Calculated properties

DFT-PBEsol run on VTiNb2O8 (space group Cm) finished: cell volume V = 300.6 Å³, number of formula units Z = 2
DFT-r2SCAN run on RbSnIO6 (space group P6322) finished: unit cell volume (Z = 2) = 308.3 Å³
PET-OMat-S (machine-learned potential) run on Zn2Pt (space group P-3m1) finished: unit cell volume (Z = 1) = 45.63 Å³
DFT-r2SCAN run on Ti6C5 (space group C2/m) finished: cell volume V = 244.2 Å³, number of formula units Z = 2, volume per atom = 11.10 Å³
DFT-r2SCAN run on W3Ta5 (space group R32) finished: cell volume (hexagonal axes) = 422.1 Å³, number of formula units Z = 3
DFT-r2SCAN run on BiPb2I (space group R-3m) finished: cell volume V (hexagonal axes, Z = 3) = 452.3 Å³, volume per atom = 37.69 Å³
DFT-r2SCAN run on AlGaLa2 (space group P21/m) finished: volume of the conventional unit cell = 231.0 Å³, number of formula units Z = 2
DFT (LDA) run on ZnKCsSiTe4 (space group I222) finished: conventional cell volume = 511.8 Å³, number of atoms in the cell = 16